* P3₁21 tellurium(10-10)/Fddd scandium(III) sulfide (001) junction: r2SCAN+rVV10 interfacial work of separation 0.36 J/m^2, shortest distance across the interface 3.07 angstrom, potential step due to the interface dipole -0.39 eV
* Y3BiAs (Pnma): r2SCAN+rVV10 formation energy -1.16 eV/atom
* Ba₃Pd₈Au (R3m, No. 160): r2SCAN volume-normalised absorption cross-section of a small spherical particle in water over 400–700 nm 15 μm²/μm³, volume-normalised absorption cross-section of a small spherical particle in water over 700–1350 nm 6.6 μm²/μm³
* RhIr₄Al₅ (P4/mmm, No. 123): r2SCAN electric field gradient (EFG) V_zz at rhodium nuclei 0.92 ×10²¹ V/m², η of the EFG at Rh 0.00
* CaSn2F6 (C2/c): r2SCAN VB1–VB2 splitting 0.37 eV
* KCuPu₂S₄ (Cmcm, No. 63): r2SCAN separation of the two highest valence bands in the VBM spin channel 0.02 eV
* Pd₅Zn₂Si (Pbam, No. 55): r2SCAN nearest-neighbour Pd–Si distance 2.41 angstrom, nearest-neighbour Pd–Zn distance 2.58 angstrom
* InGaPSb (R3m), +3.6% uniaxial strain along [0001], other dimensions held: r2SCAN calculated VBM–CBM gap 0.00 eV
* orthorhombic Sb2Se3 (Pnma): r2SCAN+rVV10 compressive thermal stress along a per unit temperature rise in a fixed cell at 300 K 0.87 MPa/K, thermal pressure slope ∂P_th/∂T along b at 300 K 1.9 MPa/K, temperature derivative of thermal pressure in the c direction at 300 K 1.3 MPa/K
* Fr₂AsOCl₄F (I4mm, No. 107): r2SCAN highest phonon frequency at q = 0 for the cell used in the calculation 851.9 cm⁻¹, ΔE_mix vs. I4mm Fr₂AsOF₅ and I4mm Fr₂AsOCl₅ 5.917 meV/atom
* Ti3Mo2Co (P4/mmm): r2SCAN calculated VBM–CBM gap 0.00 eV
* ZrTiIr6 (R-3m), 2 + 2 superlattice: MACE-MPA-0 (machine-learned potential) V/N 15.3 Å³ per atom
* KLiCd3O4 (Cm): r2SCAN formation energy -1.39 eV/atom
* diiron silicide (Cmcm, No. 63): r2SCAN electric field gradient (EFG) V_zz at silicon nuclei 0.54 ×10²¹ V/m², η of the EFG at Si 0.15
* P4₂/n Nb₃Si(100)/R-3m PtCoO₂(0001) junction: r2SCAN+rVV10 interfacial work of separation 6.07 J/m^2, shortest distance across the interface 2.28 angstrom, contact potential V_c -0.922 eV
* Cu₁₁Mg₄O₁₅ (Pmm2, No. 25): r2SCAN+U V/N 9.9 Å³ per atom